{"compound": "VTaGe", "space_group": "P-62m, No. 189", "method": "PBEsol+DMFT", "electronic heat capacity coefficient γ [mJ/(mol K²)]": 17.190}
{"compound": "NiFeHfSi2 (100) surface", "space_group": "I-4m2, No. 119", "system": "7.4-Å-thick slab", "method": "PBEsol+DMFT", "electronic heat capacity coefficient γ [mJ/(mol K²)]": 12.670}
{"compound": "GaCoIrHf", "space_group": "F-43m, No. 216", "method": "PBEsol+DMFT", "electronic heat capacity coefficient γ [mJ/(mol K²)]": 22.196}
{"compound": "CuAg3O4", "space_group": "Fmmm", "method": "PBEsol+DMFT", "remark": "doubtful: the run may have ended in a false, metastable or unconverged electronic or spin state", "electronic heat capacity coefficient γ [mJ/(mol K²)]": 11.544}